DFT results

Within r²SCAN with HSE06 band edges, a Ge-site vacancy in GeIrSe (P2_1) (site 2a at 0.15 0 0.13) (remark: further charges may be stable) is found to have a transition level above valence band (+1/0) of 0.27 eV, a transition level below conduction band (+1/0) of 1.09 eV, a transition level above valence band (0/-1) of 1.03 eV and a transition level below conduction band (0/-1) of 0.32 eV.

Lu on Hf's site next to Lu on Hf's site in monoclinic HfO2 (P21/c) was studied in HSE06 (remark: the host may rearrange around Lu_Hf–Lu_Hf(+1); a lower state of Lu_Hf–Lu_Hf(+1) may be missing; the host may rearrange around Lu_Hf–Lu_Hf(0)), where its transition level above valence band (+1/0) equals 0.45 eV and its transition level below conduction band (+1/0) equals 5.24 eV.

Within r²SCAN+rVV10 with HSE06 band edges, Co on the Pb site in orthorhombic lead(II) oxide is found to have a transition level above valence band (+2/+1) of 0.72 eV, a transition level below conduction band (+2/+1) of 2.24 eV, a transition level above valence band (+1/0) of 1.62 eV, a transition level below conduction band (+1/0) of 1.34 eV, a transition level above valence band (0/-1) of 2.87 eV and a transition level below conduction band (0/-1) of 0.09 eV.

Within r²SCAN+rVV10 with HSE06 band edges, N on the Te site in zinc telluride (F-43m) is found to have a transition level above valence band (0/-1) of 0.08 eV and a transition level below conduction band (0/-1) of 2.24 eV.

Within HSE06, interstitial H in c-boron nitride is found to have a transition level above valence band (+1/-1) of 3.95 eV and a transition level below conduction band (+1/-1) of 1.84 eV.

Within HSE06, Nb on the W site in ZnWN2 (P6_3/mmc) is found to have a transition level above valence band (0/-1) of 0.01 eV and a transition level below conduction band (0/-1) of 0.95 eV.

Within r²SCAN with HSE06 band edges, S on P's site in CuIn2PS2 (I-4m2) is found to have a transition level above valence band (+1/0) of 0.97 eV and a transition level below conduction band (+1/0) of 0.01 eV.

A Pt-site vacancy in Ba5Pt2O9 (P321) (site 2d at 1/3 2/3 0.9) was studied in HSE06, where its transition level above valence band (+1/-1) equals 0.78 eV, its transition level below conduction band (+1/-1) equals 2.90 eV, its transition level above valence band (-1/-3) equals 0.96 eV, its transition level below conduction band (-1/-3) equals 2.72 eV, its transition level above valence band (-3/-4) equals 1.48 eV and its transition level below conduction band (-3/-4) equals 2.20 eV.

Sn on the Bi site in Bi3In5S12 (C2/m) (site 4i at 0.45 0 0.29) was studied in HSE06, where its transition level above valence band (+1/-1) equals 0.83 eV and its transition level below conduction band (+1/-1) equals 1.26 eV.

Within HSE06, C on the O site in CaSi2O5 (P-1) (site 2i at 0.07 0.2 0.39) (remark: further charges may be stable) is found to have a transition level above valence band (+4/+3) of 1.44 eV, a transition level below conduction band (+4/+3) of 5.50 eV, a transition level above valence band (+3/+2) of 2.34 eV, a transition level below conduction band (+3/+2) of 4.60 eV, a transition level above valence band (+2/0) of 2.61 eV and a transition level below conduction band (+2/0) of 4.33 eV.

N on the S site in RbAg3S2 (C2/m) (site 4i at 0.48 0 0.77) was studied in r²SCAN with HSE06 band edges, where its transition level above valence band (0/-1) equals 0.97 eV and its transition level below conduction band (0/-1) equals 0.18 eV.

Al on the Si site in AgCuZnSiTe4 (I-4) was studied in DD-RSH-CAM, where its transition level above valence band (0/-1) equals 0.04 eV and its transition level below conduction band (0/-1) equals 1.13 eV.